formula & symmetry & case & method & remark & result \\
\hline
RbKCu2F8 & I-4 & - & r2SCAN shifted to the HSE06 gap & - & long-wavelength index of refraction 1.60; high-frequency dielectric constant 2.56; refractive index n (λ = 589 nm) 1.63; Δn (long-wavelength limit) 0.295; birefringence Δn at 589 nm 0.335; Abbe no. 23 \\
tetragonal VMn2O6 & P4_2/mnm & at a temperature of 600 K & r2SCAN+U & - & median mean free path (MFP) of heat-conducting phonons 21 nm; median phonon group velocity (heat-carrying modes) 4.9 km s⁻¹; median heat-carrier lifetime 3.7 ps \\
orthorhombic Al8RhCo2 & Immm & - & r2SCAN & - & atomic volume 13.8 Å³/atom \\
monoclinic ScY2Te4 & C2/m & - & r2SCAN+rVV10 & - & Sc–Te nearest-neighbor distance 2.92 angstrom; Y–Te nearest-neighbor distance 3.03 angstrom \\
CsCO3 & R-3c & - & SevenNet-l3i5 (machine-learned potential) & - & E_form -1.48 eV/atom \\
rhombohedral CrMgN2 & R-3m & double counting: following, bands: pbesol, kelvin: 600 & PBEsol+DMFT at 600 K & - & magnetic-ion character at the poorer band edge in DMFT, set to 0 if gapless or if a wide band determines the gap 0.00 % \\
tetragonal Cd5TeS4 & I-4 & temperature: 300 & Boltzmann equation in r2SCAN & - & orientation-averaged phonon thermal conductivity at 300 K from r²SCAN Boltzmann transport calculations 5.70 W/m·K; 300 K lattice thermal conductivity (LTC) in the lowest-κ direction from r2SCAN Boltzmann transport calculations 5.06 W/m·K; r2SCAN Boltzmann-transport lattice thermal conductivity anisotropy (highest/lowest direction) at 300 K 1.19; r2SCAN BTE mode-averaged phonon linewidth normalized by frequency at 300 K 1.18 %; relative coherence contribution to the lattice thermal conductivity at 300 K (BTE, r2SCAN) 1.71 % \\
orthorhombic WMg3N4 & Pmn2_1 & W_{Mg}, site multiplicity 4, Wyckoff letter b, coordinates 0.25, 0.33, 0.5 & r2SCAN with HSE06 band edges & - & number of singly occupied orbitals in the -2 charge state 0.00 \\
tetragonal TiSb2(110) grown on cubic MgO(100) & - & - & r2SCAN+rVV10 & - & closest atomic contact across the interface 3.06 angstrom; dipole potential step across the interface 0.592 eV \\
monoclinic Ru2CuNi2Co2 & Pm & - & r2SCAN & - & mean density of states in a window of roughly ±0.4 eV centred on E_F 1.053 states/eV per atom; spin polarisation of the electronic states near the Fermi level -27.60 %; largest single-site spin moment (m_max) 2.023 μ_B \\
rhombohedral MoLi2Cl6 & R-3 & - & r2SCAN+U+rVV10 shifted to the HSE06 gap & - & calculated onset energy in excess of the band gap E_g 0.26 eV; direct absorption onset at α = 10 μm⁻¹ 3.63 eV; optical absorption coefficient for vertical transitions at a wavelength of 589 nm 2.2 per μm; theoretical maximum power conversion efficiency of a 0.5 μm thick solar cell from direct absorption 23.3 % \\
cubic yttrium(III) carbonate (Y2(CO3)3) & I2_13 & F_{O}, 12b site (0.48, 0, 0.25), under growth conditions most favorable to the defect & r2SCAN with HSE06 band edges & further charges may be stable & energy of defect formation with the Fermi level at the gap centre 2.38 eV \\
tetragonal Hf3Ba4O10 & I4/mmm & vanadium at the hafnium position, Wyck. 4e, frac. coords [0, 0, 0.14] & r2SCAN with HSE06 band edges & - & emission bandwidth at 300 K for electron capture by a center of charge +1 0.64 eV \\
orthorhombic NiMg2O3 & Immm & - & r2SCAN+U & - & electron effective mass along the a axis 3.7 m_e; m_e* along b 7.7 m_e; electron mass parallel to the c-axis 10 m_e \\
ScPd2Ge & Cmcm & - & r2SCAN & - & electric field gradient V_zz at Sc 1.70 ×10²¹ V/m²; asymmetry parameter η of the Sc EFG tensor 0.78; magnitude of e²qQ/h at the Sc site 9.04 MHz; highest pure quadrupole resonance frequency of scandium 1.81 MHz; electric field gradient V_zz at Pd 6.06 ×10²¹ V/m²; asymmetry parameter η of the Pd EFG tensor 0.56 \\
cubic TlCl(100) grown on tetragonal Bi2O2Te(112) & - & - & r2SCAN+rVV10 & - & ideal work of separation 0.334 J/m²; closest atomic contact across the interface 2.78 angstrom; dipole potential step across the interface -0.254 eV \\
C16H16N2 & Cc & - & r2SCAN+rVV10 & - & number of 2p electrons per carbon atom in filled states 2.8; centre of gravity of the occupied C 2p states with respect to the top of the valence band -5.42 eV; number of 1s electrons per hydrogen atom in filled states 0.7; centre of gravity of the occupied H 1s states with respect to the top of the valence band -6.21 eV; number of 2p electrons per nitrogen atom in filled states 3.2; centre of gravity of the occupied N 2p states with respect to the top of the valence band -5.19 eV \\
tetragonal CoWTi2 & P4/mmm & - & r2SCAN & - & free-carrier plasma energy without interband screening 4.98 eV; minimum Drude plasma frequency over polarization directions 3.72 eV; first (lowest) plasmon energy 14.65 eV; solar-weighted absorptance of an optically thick sample 39 %; VLT (10 nm film) 19 %; hyperbolic bandwidth 0.00 eV \\
VSbSe4 & C2/m & - & r2SCAN+rVV10 & - & bulk modulus K 35 GPa \\
monoclinic CrCaAs2O7 & P2_1/c & - & HSE06 & - & calculated direct gap E_g^dir 2.73 eV \\
scheelite-type yttrium chromate(V) & - & - & r2SCAN+U & - & wavenumber of the lowest optical phonon at the Γ point 149 cm-1 \\
orthorhombic Zn4Y3Si4 & Immm & (010)-oriented surface, outermost layer Zn4Y3Si4, subsurface Zn4Y3Si4 & r2SCAN & - & directionally averaged tensile surface stress 1.7 N/m \\
rhombohedral NbRb3SeTe3 & R3m & neutral V_{Nb}, 32-site supercell & HSE06 & - & calculated largest gap near E_F 0.934 eV; calculated occupied-unoccupied gap 0.934 eV; net magnetic moment of the simulation cell (spin only) 1 μ_B; largest single-site spin moment (m_max) 0.161 μ_B \\
Ti2Fe4AlSb & P4/mmm & - & r2SCAN & - & E_form -0.23 eV/atom \\
Sc3Pd3In2Sn & Amm2 & - & r2SCAN & - & interband part of Im ε(ω) at a photon energy of 0.5 eV 16; interband part of Im ε(ω) at a photon energy of 0.75 eV 12; interband part of Im ε(ω) at a photon energy of 1 eV 28; interband part of Im ε(ω) at a photon energy of 1.25 eV 29; interband part of Im ε(ω) at a photon energy of 1.5 eV 33; interband part of Im ε(ω) at a photon energy of 2 eV 23 \\
monoclinic Pd8Fe2Nb & C2/m & - & PET-OMat-S (machine-learned potential) & - & polycrystalline shear modulus in the Voigt-Reuss-Hill approximation 59.88 GPa; Young's modulus (Voigt–Reuss–Hill average) 159.8 GPa; Voigt-Reuss-Hill Poisson ratio ν_VRH 0.334; polycrystalline longitudinal sound velocity 4.756 km s⁻¹; transverse elastic wave velocity in the polycrystal 2.375 km s⁻¹; θ_D from the mean sound velocity 321.6 K \\
tetragonal IrRuCaP2 & I-4m2 & - & r2SCAN & - & interband part of Im ε(ω) at a photon energy of 0.5 eV 18; interband part of Im ε(ω) at a photon energy of 0.75 eV 23; interband part of Im ε(ω) at a photon energy of 1 eV 29; interband part of Im ε(ω) at a photon energy of 1.25 eV 19; interband part of Im ε(ω) at a photon energy of 1.5 eV 13; interband part of Im ε(ω) at a photon energy of 2 eV 18 \\
NaMoGa2F6 & Fm-3m & - & MS1 & - & E_form -2.00 eV/atom \\
KSbBr6 & P42/m & - & r2SCAN+rVV10 & - & ΔE_hull 10 meV atom⁻¹; cohesion energy 2.44 eV/atom; density 3.84 g/cm³; ΔE_f with SOC -0.862 eV/atom \\
tetragonal GaCoMg2Ba & P4/mmm & - & r2SCAN & - & L* value 74; a* coordinate in CIELAB color space 1; b* coordinate in CIELAB colour space -4; C* value in CIELAB color space 5 \\
hexagonal KCdCO3F & P-6c2 & - & r2SCAN & signs depend on the cell's orientation & r22^ion -1.69 pm/V \\
tetragonal ZrNa6O5 & I4mm & - & r2SCAN shifted to the HSE06 gap & - & n_⊥c (λ = 589 nm) 1.74; RI at 589 nm (along c) 1.73 \\